Simulation summary

## CsNa5Te3 [Cmcm]
r²SCAN+rVV10 results
Na–Te nearest-neighbor distance: 3.04 Å
smallest sodium–sodium separation d_min: 3.17 Å
Cs–Te nearest-neighbor distance: 3.94 Å

## Ba1 Ca1 Mg10 [#47]
r²SCAN results
smallest magnesium–magnesium separation d_min: 3.04 Å
Ca–Mg nearest-neighbor distance: 3.48 Å
Ba–Mg nearest-neighbor distance: 3.64 Å

## Mg1 Ni4 Sc3 [#166]
r²SCAN results
Sc–Ni nearest-neighbor distance: 2.64 Å
Mg–Ni nearest-neighbor distance: 2.72 Å

## Cu2 S2 Se1 Tl1 [#9]
r²SCAN results
Cu–S nearest-neighbor distance: 2.26 Å
Cu–Se nearest-neighbor distance: 2.39 Å
Tl–S nearest-neighbor distance: 2.58 Å

## Ge1 I5 Li1 Rb2 [#36]
r²SCAN+rVV10 results
Li–I nearest-neighbor distance: 2.67 Å
Ge–I nearest-neighbor distance: 2.87 Å
Rb–I nearest-neighbor distance: 3.54 Å

## As3 Fe1 Mn3 Rh2 [#38]
r²SCAN results
Fe–As nearest-neighbor distance: 2.36 Å
Rh–As nearest-neighbor distance: 2.44 Å
Mn–As nearest-neighbor distance: 2.61 Å

## Mg1 Ni6 Sb1 [#25]
r²SCAN results
smallest nickel–nickel separation d_min: 2.46 Å
Mg–Ni nearest-neighbor distance: 2.58 Å
Ni–Sb nearest-neighbor distance: 2.58 Å

## C1 O3 Rb1 [#15]
r²SCAN results
C–O nearest-neighbor distance: 1.24 Å
Rb–O nearest-neighbor distance: 2.85 Å

## Co2 Ir1 Zr2 [#71]
r²SCAN results
smallest cobalt–cobalt separation d_min: 2.22 Å
Co–Ir nearest-neighbor distance: 2.52 Å
Zr–Co nearest-neighbor distance: 2.57 Å

## Bi1 Cu1 O3 [#62]
r²SCAN results
Cu–O nearest-neighbor distance: 1.80 Å
Bi–O nearest-neighbor distance: 2.21 Å

## Si2 Ta2 W1 [#127]
r²SCAN results
smallest silicon–silicon separation d_min: 2.41 Å
W–Si nearest-neighbor distance: 2.56 Å
Ta–Si nearest-neighbor distance: 2.57 Å

## CaPu2Se4 [I-42d]
r²SCAN results
Pu–Se nearest-neighbor distance: 2.96 Å
Ca–Se nearest-neighbor distance: 2.97 Å

## C4H2N3S2 [P-1]
r²SCAN+rVV10 results
C–H nearest-neighbor distance: 1.08 Å
C–N nearest-neighbor distance: 1.32 Å
N–S nearest-neighbor distance: 1.64 Å

## Ca1 Cd1 Cl6 Li2 [#146]
r²SCAN results
Li–Cl nearest-neighbor distance: 2.47 Å
Cd–Cl nearest-neighbor distance: 2.60 Å
Ca–Cl nearest-neighbor distance: 2.70 Å

## Al4 Ir1 Pd1 Y2 [#38]
r²SCAN results
Ir–Al nearest-neighbor distance: 2.54 Å
Pd–Al nearest-neighbor distance: 2.55 Å
Y–Ir nearest-neighbor distance: 2.88 Å
Y–Pd nearest-neighbor distance: 2.88 Å

## Ce1 Co1 N1 Si1 [#129]
r²SCAN results
Si–N nearest-neighbor distance: 1.79 Å
Co–Si nearest-neighbor distance: 2.22 Å
Ce–N nearest-neighbor distance: 2.38 Å

## K1 Se8 V5 [#8]
r²SCAN results
V–Se nearest-neighbor distance: 2.40 Å
K–Se nearest-neighbor distance: 3.37 Å

## Al1 Mg1 Pt1 [#62]
r²SCAN results
Pt–Al nearest-neighbor distance: 2.51 Å
Mg–Pt nearest-neighbor distance: 2.81 Å

## Pt1 Sr2 Zn1 [#160]
r²SCAN+rVV10 results
Pt–Zn nearest-neighbor distance: 2.54 Å
Sr–Pt nearest-neighbor distance: 3.22 Å
Sr–Zn nearest-neighbor distance: 3.22 Å

## Y3BSe2 [Fddd]
r²SCAN results
Y–B nearest-neighbor distance: 2.64 Å
Y–Se nearest-neighbor distance: 2.85 Å

## Co1 Ir2 O8 Ru1 [#65]
r²SCAN+U results
Ir–O nearest-neighbor distance: 1.91 Å
Ru–O nearest-neighbor distance: 1.95 Å
Co–O nearest-neighbor distance: 1.97 Å

## BaNiTiS3 [Cmcm]
r²SCAN results
Ni–S nearest-neighbor distance: 2.22 Å
Ti–S nearest-neighbor distance: 2.48 Å
Ba–S nearest-neighbor distance: 3.08 Å

## Ca1 O8 V4 [#12]
r²SCAN+U results
V–O nearest-neighbor distance: 1.77 Å
Ca–O nearest-neighbor distance: 2.38 Å

## Hf6ZnIn2 [P-62m]
r²SCAN results
Hf–Zn nearest-neighbor distance: 2.70 Å
Hf–In nearest-neighbor distance: 3.01 Å